SiO2(100) (I-42d) on RbSmS2(10-14) (R-3m) by r2SCAN+rVV10 with HSE06 band edges (remark: 4f levels left out) -> ΔEv (SiO2 relative to RbSmS2) -2.65 eV, ΔEc (SiO2 relative to RbSmS2) 2.09 eV